DFT results

At the DFT (r2SCAN) level, Al2 Ta1 Ti5 in Pbam shows a Ti 3d orbital occupancy per atom of 2.9, an occupied Ti 3d band centre relative to E$_{F}$ of -1.40 eV, a Ta 5d orbital occupancy per atom of 4.2, an occupied Ta 5d band centre relative to E$_{F}$ of -1.88 eV, an Al 3p orbital occupancy per atom of 2.6 and an occupied Al 3p band centre relative to E$_{F}$ of -2.69 eV.
According to DFT (r2SCAN), Cu1 Ge1 P2 in I$\bar{4}$2d has a size of the Ge NMR quadrupolar coupling C$_{Q}$ of 0.944 MHz, a highest Ge NQR frequency of 0.157 MHz, an EFG V$_{zz}$ (P) of -5.74 ×10²¹ V/m² and an electric field gradient asymmetry η at the phosphorus nucleus of 0.85.
According to r²SCAN+rVV10, C2H9N5O7 in P-1 has a bulk modulus B$_{0}$ of 29 GPa.
At the DFT (r2SCAN) level, τ-boride Ni$_{21}$B$_{6}$Sb$_{2}$ shows a ρ of 8.86 g cm⁻³, an energy relative to competing phases of -7 meV per atom, an E$_{coh}$ per atom of 5.07 eV/atom and a total DOS at the Fermi energy of 0.61 per eV per atom.
At the r²SCAN+rVV10 level, Ba1 Bi2 Ir1 in Cmcm shows a mean imaginary part of the interband dielectric function from 800 to 2500 nm of 25.
According to DFT (r2SCAN), Ba1 Nb2 O6 Ta2 in P4/mmm has an interband contribution to ε$_{2}$ at 0.5 eV of 5.2, an interband contribution to ε$_{2}$ at 0.75 eV of 5.3, an interband contribution to ε$_{2}$ at 1 eV of 3.5, an interband contribution to ε$_{2}$ at 1.25 eV of 6.9, an interband contribution to ε$_{2}$ at 1.5 eV of 7.5 and an interband contribution to ε$_{2}$ at 2 eV of 8.6.
According to hybrid DFT (HSE06), VTe in P63/mmc has a computed minimum direct band gap of 1.38 eV.
According to r²SCAN shifted to the HSE06 gap+SOC, Ba1 N4 Pa2 in Fd$\bar{3}$m has a direct absorption edge (α = 10 μm⁻¹) of 3.58 eV, an α at 589 nm (direct transitions only) of 0.00 per μm and an ideal PCE at 0.5 μm absorber thickness (direct transitions only) of 2.5 %.
According to r²SCAN+rVV10, cubic perovskite BaGeO$_{3}$ has a formation energy of -2.4 eV/atom.
According to r²SCAN+rVV10 with HSE06 band edges, an Au(111) (Fm$\bar{3}$m)/MgGeN$_{2}$(100) (Pna2$_{1}$) stack (remark: this method failed a lab check: a barrier's change between two metals on one substrate) has a Schottky barrier to the conduction band of 2.29 eV and a Schottky barrier to the valence band of 1.88 eV.
At the DFT (r2SCAN) level, V3AsO9 in Cc shows an O 2p orbital occupancy per atom of 4.7 and an oxygen 2p band centre (filled states only, valence band top at zero) of -2.59 eV.
At the DFT (r2SCAN) level, τ-boride Zr$_{2}$Ni$_{21}$B$_{6}$ shows a critical temperature for superconductivity with Coulomb parameter μ* = 0.10 of 0.00 K and a critical temperature for superconductivity with Coulomb parameter μ* = 0.16 of 0.00 K.